thallium acetylacetonate (space group No. 45) was studied in r²SCAN+rVV10, where its unit cell volume equals 1187 Å³, its number of atoms in the cell equals 120 and its volume per atom equals 9.890 Å³. Within r2SCAN meta-GGA, Ti3Ru2Cu (space group No. 123) is found to have a unit-cell volume of 86.22 Å³ and a number of formula units Z of 1. Within r2SCAN meta-GGA, LaCu2 (space group P6/mmm) is found to have a cell volume (3 atoms) of 61.87 Å³ and a volume per atom of 20.62 Å³. Within r2SCAN meta-GGA, vacancy-ordered double perovskite Rb2WCl6 (space group Fm-3m) is found to have a unit-cell volume (36 atoms) of 991.4 Å³ and a volume per atom of 27.54 Å³. Zr5Ni3B (space group No. 193) was studied in DFT (PBE), where its unit cell volume equals 302.2 Å³ and its number of formula units Z equals 2. Within r2SCAN meta-GGA, BaLaScIrSiO3 (space group No. 129) is found to have a unit-cell volume of 265.8 Å³ and a number of formula units Z of 2. Within PET-OMAD-S (machine-learned potential), Ga4SnSb2Te (space group I-42m) is found to have a unit-cell volume of 462.8 Å³ and a number of atoms in the cell of 16. Within optB88-vdW, eta-AuSn4 (space group Ccce) is found to have a cell volume V of 527.6 Å³ and a number of formula units Z of 4.